We ran DFT-r2SCAN on S1 Sb1 Sc2 (space group R-3m) and found that its wavelength (dip in reflectance) is 670 nm and its reflectance (dip in reflectance) is 36 %.

When Ge2 Ir2 Ta1 (space group Pnnm) is calculated with DFT-r2SCAN, the wavelength (dip in reflectance) is 660 nm and the reflectance (dip in reflectance) is 48 %.

When Cr1 O6 V2 (space group P42/mnm) is calculated with r²SCAN+U, the wavelength (dip in reflectance) is 520 nm and the reflectance (dip in reflectance) is 20 %.

When Mg2Zn2Sn (space group Cmmm) is calculated with DFT-r2SCAN, the wavelength (dip in reflectance) is 660 nm and the reflectance (dip in reflectance) is 72 %.

We ran DFT-r2SCAN on Ba1 Ga3 Ge1 (space group I4mm) and found that its wavelength (dip in reflectance) is 720 nm and its reflectance (dip in reflectance) is 56 %.

We ran DFT-r2SCAN on Al3 La2 Sn1 (space group Pmm2) and found that its wavelength (dip in reflectance) is 540 nm and its reflectance (dip in reflectance) is 45 %.

We ran DFT-r2SCAN on Y2PdIn (space group P4/mmm) and found that its wavelength (dip in reflectance) is 470 nm and its reflectance (dip in reflectance) is 36 %.

We ran DFT-r2SCAN on Al1 Ba2 Ge4 Zn3 (space group P-4m2) and found that its wavelength (dip in reflectance) is 710 nm and its reflectance (dip in reflectance) is 49 %.

We ran DFT-r2SCAN on LaRh3Si7 (space group R-3c) and found that its wavelength (dip in reflectance) is 700 nm and its reflectance (dip in reflectance) is 47 %.

We ran DFT-r2SCAN on Al4 Au2 Sc3 (space group C2/m) and found that its wavelength (dip in reflectance) is 440 nm and its reflectance (dip in reflectance) is 41 %.

We ran DFT-r2SCAN on Co1 Ga1 Mg1 (space group Pmmm) and found that its wavelength (dip in reflectance) is 400 nm and its reflectance (dip in reflectance) is 41 %.

When Sn5 Te6 (space group R-3m) is calculated with r²SCAN+rVV10, the wavelength (dip in reflectance) is 440 nm and the reflectance (dip in reflectance) is 59 %.

We ran DFT-r2SCAN on CaZn2Al3 (space group P6/mmm) and found that its wavelength (dip in reflectance) is 510 nm and its reflectance (dip in reflectance) is 64 %.

When Au1 Ir1 Sc2 (space group P4/mmm) is calculated with DFT-r2SCAN, the wavelength (dip in reflectance) is 400 nm and the reflectance (dip in reflectance) is 30 %.

When Ga6 Sc2 Y1 (space group P6/mmm) is calculated with DFT-r2SCAN, the wavelength (dip in reflectance) is 620 nm and the reflectance (dip in reflectance) is 50 %.

We ran DFT-r2SCAN on B2 In1 Ru5 Zr2 (space group P4/mbm) and found that its wavelength (dip in reflectance) is 740 nm and its reflectance (dip in reflectance) is 45 %.